Compound, Space group, System, Theory, Remark, Result
Li8TiAl7Si8, #216, "double counting: fixed, bands: pbesol, kelvin: 600", PBEsol+DMFT at 600 K with a fixed double counting, -, relative DMFT spectral weight of the magnetic ions at the poorer gap edge (taken as 0 for no gap or a gap set by a wide band) 0.00 %
Mn2Fe, I4/mmm, "double counting: fixed, kelvin: 600", r2SCAN+DMFT at 600 K with a fixed double counting, -, relative DMFT spectral weight of the magnetic ions at the poorer gap edge (taken as 0 for no gap or a gap set by a wide band) 0.00 %
YMn6Sn6, #191, -, r2SCAN+DMFT at 600 K with a fixed double counting, -, relative DMFT spectral weight of the magnetic ions at the poorer gap edge (taken as 0 for no gap or a gap set by a wide band) 0.00 %
FeNi5, #12, -, PBEsol+DMFT at 600 K with a fixed double counting, -, relative DMFT spectral weight of the magnetic ions at the poorer gap edge (taken as 0 for no gap or a gap set by a wide band) 0.00 %; site-averaged persistent magnetic moment μ_Fe in DMFT 2.47 μ_B
NiPd3, Pm-3m, "double counting: fixed, bands: r2scan, kelvin: 600", r2SCAN+DMFT at 600 K with a fixed double counting, -, relative DMFT spectral weight of the magnetic ions at the poorer gap edge (taken as 0 for no gap or a gap set by a wide band) 0.00 %
V3W3Si2, #155, -, PBEsol+DMFT at 600 K with a fixed double counting, -, relative DMFT spectral weight of the magnetic ions at the poorer gap edge (taken as 0 for no gap or a gap set by a wide band) 0.00 %
ThFe2GaC, #63, "double counting: fixed, bands: pbesol, kelvin: 600", PBEsol+DMFT at 600 K with a fixed double counting, -, relative DMFT spectral weight of the magnetic ions at the poorer gap edge (taken as 0 for no gap or a gap set by a wide band) 0.00 %
FeSb2, #58, "double counting: fixed, bands: r2scan, kelvin: 600", r2SCAN+DMFT at 600 K with a fixed double counting, -, relative DMFT spectral weight of the magnetic ions at the poorer gap edge (taken as 0 for no gap or a gap set by a wide band) 0.00 %
Chevrel-phase AgMo6S8, -, "double counting: fixed, kelvin: 600", PBEsol+DMFT at 600 K with a fixed double counting, -, relative DMFT spectral weight of the magnetic ions at the poorer gap edge (taken as 0 for no gap or a gap set by a wide band) 0.00 %
Ba2Fe3IrAs4, #21, "double counting: fixed, bands: r2scan, kelvin: 600", r2SCAN+DMFT at 600 K with a fixed double counting, -, relative DMFT spectral weight of the magnetic ions at the poorer gap edge (taken as 0 for no gap or a gap set by a wide band) 0.00 %
HfNbMn3Zn, #186, "double counting: fixed, bands: r2scan, kelvin: 600", r2SCAN+DMFT at 600 K with a fixed double counting, -, relative DMFT spectral weight of the magnetic ions at the poorer gap edge (taken as 0 for no gap or a gap set by a wide band) 0.00 %
Ru2O5, C2/c, "double counting: following, bands: r2scan, kelvin: 600", r2SCAN+DMFT at 600 K, -, relative DMFT spectral weight of the magnetic ions at the poorer gap edge (taken as 0 for no gap or a gap set by a wide band) 0.00 %
Ti3Mn5Al, C2/m, "double counting: fixed, bands: pbesol, kelvin: 600", PBEsol+DMFT at 600 K with a fixed double counting, -, relative DMFT spectral weight of the magnetic ions at the poorer gap edge (taken as 0 for no gap or a gap set by a wide band) 0.00 %
LiTi2VN4, #119, "double counting: fixed, bands: pbesol, kelvin: 600", PBEsol+DMFT at 600 K with a fixed double counting, -, relative DMFT spectral weight of the magnetic ions at the poorer gap edge (taken as 0 for no gap or a gap set by a wide band) 0.00 %
Nb2MnH2, #147, "double counting: fixed, bands: r2scan, kelvin: 600", r2SCAN+DMFT at 600 K with a fixed double counting, -, relative DMFT spectral weight of the magnetic ions at the poorer gap edge (taken as 0 for no gap or a gap set by a wide band) 0.00 %
BeMn2F6, C2/c, -, r2SCAN+DMFT at 600 K, -, relative DMFT spectral weight of the magnetic ions at the poorer gap edge (taken as 0 for no gap or a gap set by a wide band) 0.00 %
pyrochlore Dy2Mo2O7, -, "u: 3.3, double counting: following, bands: pbesol, kelvin: 600", PBEsol+DMFT at 600 K with U = 3.3 eV, 4f levels left out, relative DMFT spectral weight of the magnetic ions at the poorer gap edge (taken as 0 for no gap or a gap set by a wide band) 0.00 %
Co4Al, #87, -, PBEsol+DMFT at 600 K with a fixed double counting, -, relative DMFT spectral weight of the magnetic ions at the poorer gap edge (taken as 0 for no gap or a gap set by a wide band) 0.00 %; site-averaged persistent magnetic moment μ_Co in DMFT 0.61 μ_B
L21 Co2TaAl, -, -, r2SCAN+DMFT at 600 K with a fixed double counting, -, relative DMFT spectral weight of the magnetic ions at the poorer gap edge (taken as 0 for no gap or a gap set by a wide band) 0.00 %
L21 Ni2FeAl, -, -, r2SCAN+DMFT at 600 K with a fixed double counting, -, relative DMFT spectral weight of the magnetic ions at the poorer gap edge (taken as 0 for no gap or a gap set by a wide band) 0.00 %
ZrCo3Rh4, #123, "double counting: fixed, bands: r2scan, kelvin: 600", r2SCAN+DMFT at 600 K with a fixed double counting, -, relative DMFT spectral weight of the magnetic ions at the poorer gap edge (taken as 0 for no gap or a gap set by a wide band) 0.00 %
CdVO3, #62, "j: 0.1, double counting: following, bands: pbesol, kelvin: 600", PBEsol+DMFT at 600 K with J = 0.1 eV, -, relative DMFT spectral weight of the magnetic ions at the poorer gap edge (taken as 0 for no gap or a gap set by a wide band) 86 %
MnSn, #191, "double counting: fixed, bands: pbesol, kelvin: 600", PBEsol+DMFT at 600 K with a fixed double counting, -, relative DMFT spectral weight of the magnetic ions at the poorer gap edge (taken as 0 for no gap or a gap set by a wide band) 0.00 %
WMo3, Fm-3m, -, r2SCAN+DMFT at 600 K with a fixed double counting, -, relative DMFT spectral weight of the magnetic ions at the poorer gap edge (taken as 0 for no gap or a gap set by a wide band) 0.00 %
Y2Co3P4, #64, "j: 0.4, double counting: fixed, bands: r2scan, kelvin: 600", r2SCAN+DMFT at 600 K with J = 0.4 eV and a fixed double counting, -, relative DMFT spectral weight of the magnetic ions at the poorer gap edge (taken as 0 for no gap or a gap set by a wide band) 0.00 %
NiPdGe, #129, -, r2SCAN+DMFT at 600 K with a fixed double counting, -, relative DMFT spectral weight of the magnetic ions at the poorer gap edge (taken as 0 for no gap or a gap set by a wide band) 0.00 %
W3CrPt8, #65, -, r2SCAN+DMFT at 600 K with a fixed double counting, -, relative DMFT spectral weight of the magnetic ions at the poorer gap edge (taken as 0 for no gap or a gap set by a wide band) 0.00 %
ScNi2Pd4, #65, "u: 7.0, double counting: fixed, bands: pbesol, kelvin: 600", PBEsol+DMFT at 600 K with U = 7 eV and a fixed double counting, -, relative DMFT spectral weight of the magnetic ions at the poorer gap edge (taken as 0 for no gap or a gap set by a wide band) 0.00 %
NaSr3RuO6, #167, "double counting: following, bands: r2scan, kelvin: 600", r2SCAN+DMFT at 600 K, -, relative DMFT spectral weight of the magnetic ions at the poorer gap edge (taken as 0 for no gap or a gap set by a wide band) 50 %
V2Cu3Sb4, #194, -, PBEsol+DMFT at 600 K with a fixed double counting, -, relative DMFT spectral weight of the magnetic ions at the poorer gap edge (taken as 0 for no gap or a gap set by a wide band) 0.00 %
In3VO6, #148, -, r2SCAN+DMFT at 600 K, -, relative DMFT spectral weight of the magnetic ions at the poorer gap edge (taken as 0 for no gap or a gap set by a wide band) 67 %
Ruddlesden–Popper Sr3V2O7, #139, "double counting: following, kelvin: 600", r2SCAN+DMFT at 600 K, -, relative DMFT spectral weight of the magnetic ions at the poorer gap edge (taken as 0 for no gap or a gap set by a wide band) 0.00 %